{"formula": "C7H6ClN5Zn", "sg": "P21/c", "xc": "r2SCAN+rVV10", "formation energy [eV/atom]": -0.1}
{"formula": "tetragonal Ag2 Mg1 Se4 Si1", "sg": "I-42m", "xc": "DFT-HSE06", "formation energy [eV/atom]": -0.6}
{"formula": "orthorhombic As2 K2 Si1", "sg": "Ibam", "xc": "r2SCAN+rVV10", "formation energy [eV/atom]": -0.6}
{"formula": "cubic Fe4 Hf1 Zr1", "sg": "F-43m", "xc": "PET-OMat-S (machine-learned potential)", "formation energy [eV/atom]": -0.3}
{"formula": "tetragonal N2 P1 Y2", "sg": "I4/mmm", "xc": "DFT-PBEsol", "formation energy [eV/atom]": -0.7}
{"formula": "rhombohedral C1 Ga1 Zr2", "sg": "R3m", "xc": "DFT-r2SCAN", "formation energy [eV/atom]": -0.8}
{"formula": "monoclinic C4H6O2N2", "sg": "P21/c", "xc": "r2SCAN+rVV10", "formation energy [eV/atom]": -0.4}
{"formula": "monoclinic Ga10 Ge1 O20 Sr3", "sg": "C2/m", "xc": "DFT-r2SCAN", "formation energy [eV/atom]": -2.3}